Calculated properties

Pt2TaMg [Fm-3m] by r2SCAN+SOC -> electronic density of states near the Fermi level (within about 0.2 eV) 0.647 states/eV per atom
AlCuGeS4 [I-4], Cr dopant on a Cu site by r2SCAN with HSE06 band edges (remark: further charges may be stable) -> 300 K emission peak width (FWHM) for capture of a CBM electron by the +1 charge state 0.29 eV
AgSe4 [P21/c] by r2SCAN+rVV10 -> imaginary part of the interband dielectric function at 0.5 eV 25, imaginary part of the interband dielectric function at 0.75 eV 39, imaginary part of the interband dielectric function at 1 eV 25, imaginary part of the interband dielectric function at 1.25 eV 16, imaginary part of the interband dielectric function at 1.5 eV 16, imaginary part of the interband dielectric function at 2 eV 11
AlZr4C3 [P63/mmc] by r2SCAN meta-GGA -> reflection dip wavelength λ_dip 480 nm, reflectivity at the dip 43 %
titanium(II) bromide (TiBr2) [P-3m1] by r2SCAN+U+rVV10 -> √⟨u_c²⟩ of Ti at 298 K 0.136 angstrom, rms vibrational amplitude of titanium in a direction perpendicular to c at 298 K 0.112 angstrom, √⟨u_c²⟩ of Br at 298 K 0.123 angstrom, rms vibrational amplitude of bromine in a direction perpendicular to c at 298 K 0.121 angstrom
C21H15ClO2S [P-1] by r2SCAN+rVV10 -> Cl NQCC (absolute value) 68.7 MHz, maximum chlorine nuclear quadrupole resonance (NQR) frequency 34.4 MHz
PdMoTi2 [P4/mmm], Hf dopant on a Mo site, substitution level 1/8 by DFT (PBEsol) -> electronic density of states near the Fermi level (within about 0.4 eV) 0.781 states/eV per atom
MgCa2NP [P4/mmm] by WC -> cell volume per atom 18.4 A^3/atom
Al2Ga2In3As7 [R3m] by PET-OMat-S+D3(BJ) (machine-learned potential) -> lowest zone-center optical phonon frequency (negative if imaginary) 26.22 1/cm, lattice thermal conductivity (κ_xx + κ_yy + κ_zz)/3 at 300 K 12.36 W/m·K, lattice contribution to the thermal conductivity normal to the c axis at 300 K 14.19 W/m·K, lattice thermal conductivity κ_L along c at 300 K 8.709 W/m·K, isotropic average of the lattice thermal conductivity tensor at 300 K in the absence of isotopic disorder 12.40 W/m·K
wurtzite ZnSe [P63mc] by r2SCAN meta-GGA -> powder d_eff 12.0 pm/V, max. d_SHG (all polarizations parallel) 24.8 pm/V, Miller's ratio 0.081 pm/V
Cd5Te4S [R3m] by perturbation theory (r2SCAN) -> ion-clamped dielectric constant passed to AMSET 7.3
CoTi2Se4 [C2/m] by r2SCAN meta-GGA -> percent a-axis strain at 1% volumetric strain 0.38, percent change in lattice parameter b per 1% change in volume 0.29, Δc/c (%) per 1% ΔV/V 0.36
CaGa2O4 [Cmcm] by HSE06+BSE -> refractive index n at 589 nm with electron-hole interaction 2.044; vs expt.: CaGa2O4 (phase not stated): refractive index 1.778 (at 589 nm, greatest principal value)
BaMnF5 [C2/c] by r2SCAN+U -> computed band gap E_g 2.70 eV
AgAuMg2 [Fm-3m], Cd dopant on an Au site, substitution level 1/16 by vdW-DF-cx -> electronic density of states near the Fermi level (within about 0.4 eV) 0.278 states/eV per atom
α-uranyl dihydroxide, hole carriers by HSE06 with spin–orbit coupling -> peak thermoelectric power factor per relaxation time at 300 K 5.5 ×10¹⁰ W/(m K² s), peak thermoelectric power factor per relaxation time at 600 K 18 ×10¹⁰ W/(m K² s), peak thermoelectric power factor per relaxation time at 900 K 30 ×10¹⁰ W/(m K² s)
CaZn(AsO4)(OH) [P212121] by r2SCAN meta-GGA -> electron occupation of the 4p subshell per arsenic atom 1.2, As 4p-band center vs. VBM (occupied states) -5.02 eV, electron occupation of the 2p subshell per oxygen atom 5.1, O 2p-band center vs. VBM (occupied states) -2.92 eV
SrInMoF6 [P-31c] by r2SCAN+U -> distance to the convex hull 120 meV atom⁻¹, crystal density 4.10 g cm⁻³
Au2Y6Se3S [C2/m] by r2SCAN meta-GGA -> principal EFG component V_zz at the S site 0.49 ×10²¹ V/m², EFG asymmetry (S) 0.06, S NQCC (absolute value) 0.819 MHz, maximum sulfur nuclear quadrupole resonance (NQR) frequency 0.410 MHz
V3MoS5Se3 [P3m1], on the lattice of W3MoS5Se3 by rVV10 -> lowest zone-center optical phonon frequency (negative if imaginary) 14.38 1/cm
TiV3C4 [Pmm2] by PET-OMat-S (machine-learned potential) -> lowest zone-center optical phonon frequency (negative if imaginary) 137.4 1/cm
Zn9LaCa2 [R-3m] by r2SCAN meta-GGA -> computed band gap E_g 0.00 eV
LuAuSi [F-43m] by r2SCAN meta-GGA -> computed band gap E_g 0.30 eV
Cu4Ni2Zr3 [P-62m] by r2SCAN meta-GGA -> ⟨q_Bader⟩(Zr) 1.57 e, ⟨q_Bader⟩(Ni) -1.24 e, ⟨q_Bader⟩(Cu) -0.56 e
Co6Ge2P [P-62m] by r2SCAN with spin–orbit coupling -> spin-only magnetisation 0.62 T
AuRh3La4 [Pmm2] by r2SCAN meta-GGA -> imaginary part of the interband dielectric function at 3 eV 16, imaginary part of the interband dielectric function at 5 eV 7.6
InPb2O3F [P4/nmm] by HISS -> lowest zone-center optical phonon frequency (negative if imaginary) -130.9 1/cm
C10H14ClN3O2 [Cc] by r2SCAN+rVV10 -> distance to the convex hull 156 meV atom⁻¹, cohesive energy 4.67 eV/atom, crystal density 1.48 g cm⁻³
Mn5VTa6 [Cmmm] by r2SCAN with spin–orbit coupling -> spin-only magnetisation 0.11 T
Ni3Sn4(001) [C2/m] contact to SiC2N4(110) [Pn-3m] by r2SCAN+rVV10 with HSE06 band edges (remark: this method failed a lab check: a barrier's change between two metals on one substrate) -> E_c − E_F at the interface 3.32 eV, E_F − E_v at the interface 2.24 eV
Ir2NiFe [P4/mmm] by r2SCAN meta-GGA -> d_NN(Fe–Ir) 2.60 angstrom, d_NN(Ni–Ir) 2.60 angstrom
AlInN2 [Pmc21], In vacancy by HSE06 hybrid DFT -> E(0/−) - E_VBM 1.37 eV, E_CBM - E(0/−) 1.14 eV, E(−/2−) - E_VBM 1.83 eV, E_CBM - E(−/2−) 0.68 eV, E(2−/3−) - E_VBM 2.35 eV, E_CBM - E(2−/3−) 0.15 eV